{"compound": "RbNa₂HfCl₈", "space_group": "P2/m", "method": "r2SCAN+rVV10", "minimum Hf–Cl interatomic distance [angstrom]": 2.45, "minimum Na–Cl interatomic distance [angstrom]": 2.75, "first-neighbor distance r(Cl–Cl) [angstrom]": 2.80, "minimum Rb–Cl interatomic distance [angstrom]": 3.25}
{"compound": "Sc₆PtSe₂", "space_group": "P-62m", "method": "r²SCAN", "electronic DOS in a window of about ±0.2 eV centered on the Fermi energy [states/eV per atom]": 1.062}
{"compound": "W₄Mo₃", "space_group": "C2/m", "method": "r²SCAN", "mean interband ε″ (800–2500 nm)": 23}
{"compound": "CsPtAtO6", "space_group": "P312", "method": "r2SCAN shifted to the HSE06 gap + spin-orbit coupling", "refractive index extrapolated to infinite wavelength": 2.27, "ε∞": 5.17, "n at 589 nm": 3.25, "Δn (long-wavelength limit)": 0.482, "Δn(589 nm)": 1.677, "direct absorption onset at α = 1 μm⁻¹ [eV]": 2.08}
{"compound": "post-perovskite CaIrO₃", "system": "(110) slab, slab thickness = 9.0 Å", "method": "BLYP", "remark": "doubtful", "total magnetic moment per atom [μ_B/atom]": 0.00}
{"compound": "PbRe₂O₆", "space_group": "R-3m", "method": "r²SCAN", "⟨V_Bader⟩(Pb) [Å³]": 23.1, "⟨V_Bader⟩(Re) [Å³]": 10.2, "⟨V_Bader⟩(O) [Å³]": 12.3}
{"compound": "Mn₅B₂", "space_group": "C2/c", "system": "uniaxially strained by +1% along [010]", "method": "PBEsol+DMFT", "calculated Eg [eV]": 0.00}
{"compound": "MnP-type RhSi", "system": "holes", "method": "r2SCAN + spin-orbit coupling", "remark": "The undoped crystal's own electrons and holes change the coefficient by 10 μV/K or more up to 10²¹ per cm³ at 300 K, up to 10²¹ at 600 K and up to 10²¹ at 900 K, and the second set's often at heavier doping and lower temperature too. Those values, of which some even have their sign reversed, hang on the overlap, and on giving electrons and holes the same relaxation time. HSE06 gives these bands no gap", "Seebeck coefficient (1e+18 cm⁻³ doping, 900 K) [μV/K]": -20, "Seebeck coefficient (1e+19 cm⁻³ doping, 900 K) [μV/K]": -20, "Seebeck coefficient (1e+20 cm⁻³ doping, 900 K) [μV/K]": -19, "Seebeck coefficient (1e+21 cm⁻³ doping, 900 K) [μV/K]": -11}
{"compound": "Ti₆Ge₂Si", "space_group": "P-62m", "method": "MACE-MPA-0 (machine-learned potential)", "lowest optical phonon frequency at Γ (imaginary shown as negative) [cm^-1]": 135.7}
{"compound": "Th₅BS₄", "space_group": "I4/m", "system": "(110) slab", "method": "r²SCAN", "specific surface energy [J/m²]": 1.09}
{"compound": "Ba₂CoCuN", "space_group": "P4/mmm", "method": "GGA-PBEsol", "calculated Eg [eV]": 0.00}
{"compound": "LaPd₄In₂Ga", "space_group": "R-3m", "method": "r²SCAN", "La 5d projected DOS at the Fermi level (states/eV per La atom)": 0.88, "La 4f projected DOS at the Fermi level (states/eV per La atom)": 0.077, "Pd 4d projected DOS at the Fermi level (states/eV per Pd atom)": 0.23, "In 5s projected DOS at the Fermi level (states/eV per In atom)": 0.073, "In 5p projected DOS at the Fermi level (states/eV per In atom)": 0.50, "Ga 4s projected DOS at the Fermi level (states/eV per Ga atom)": 0.086}
{"compound": "W₂IrCo", "space_group": "P4/mmm", "method": "PET-OMat-S (machine-learned potential)", "arithmetic mean of the Voigt and Reuss shear moduli [GPa]": 138.6, "Young's modulus E in the Hill approximation [GPa]": 358.8, "c11 [GPa]": 380.6, "c12 [GPa]": 270.0, "c13 [GPa]": 208.9, "c33 [GPa]": 482.4}
{"compound": "amorphous Sn55Ga35Zn10 oxide", "method": "r²SCAN", "remark": "a learned potential made the glass", "static relative permittivity εr": 13.619}
{"compound": "CrPd₅Au₂", "space_group": "I4/mmm", "method": "r²SCAN", "calculated Eg [eV]": 0.00}
{"compound": "La₂Fe₅B₄", "space_group": "Fmmm", "method": "r²SCAN", "zz component of the La electric-field-gradient tensor in its principal axis system [×10²¹ V/m²]": -24.3, "EFG asymmetry parameter η at the La site": 0.54, "magnitude of CQ(La) [MHz]": 121, "highest-frequency La NQR line [MHz]": 25.1, "zz component of the B electric-field-gradient tensor in its principal axis system [×10²¹ V/m²]": 0.55, "EFG asymmetry parameter η at the B site": 0.02}
{"compound": "CaCm₂S₄", "space_group": "I-42d", "method": "r²SCAN", "size of the spin moment μS per curium atom with spin-orbit interaction included [μB]": 6.54}
{"compound": "SbAsTe₃", "space_group": "Pnma", "method": "r2SCAN+rVV10", "C44 [GPa]": 5.2, "C55 [GPa]": 14.9, "C66 [GPa]": 15.5}
{"compound": "TaAlSn", "space_group": "Imma", "method": "HSE", "V/N [Å³ per atom]": 22.5}
{"compound": "Sr2ZnAs2", "space_group": "Cmc21", "system": "electrons", "method": "HSE06 + spin-orbit coupling", "Seebeck coefficient (1e+18 cm⁻³ doping, 900 K) [μV/K]": -458, "Seebeck coefficient (1e+19 cm⁻³ doping, 900 K) [μV/K]": -274, "Seebeck coefficient (1e+20 cm⁻³ doping, 900 K) [μV/K]": -146}
{"compound": "AuAg2Sn2", "space_group": "Pmma", "system": "on the lattice of AuCo2Sn2", "method": "LDA", "electronic DOS in a window of about ±0.2 eV centered on the Fermi energy [states/eV per atom]": 0.311}
{"compound": "FeRh2Ir", "space_group": "Cm", "method": "r²SCAN", "calculated Eg [eV]": 0.00}
{"compound": "BaSiAs₂", "space_group": "I-42d", "system": "(101) slab", "method": "r2SCAN+rVV10", "specific surface energy [J/m²]": 0.79}
{"compound": "hexagonal La₂O₃", "system": "vacancy–Zr defect pair (VLa–ZrLa)", "method": "HSE", "remark": "the host may rearrange around Zr_La–v_La(-4); Zr_La–v_La(-4) may not be converged", "association energy for n-type limit, EF = Ec (energy released on pairing) [eV]": 0.04}